DFT results

Ca₂DyUO₆ (R3, No. 146) | r²SCAN+U (remark: 4f levels left out) | calculated bandgap energy: 2.8 eV
VCrB2 (Amm2), +2.25% biaxial strain in the (001) plane | GGA-PBEsol | calculated bandgap energy: 0.0 eV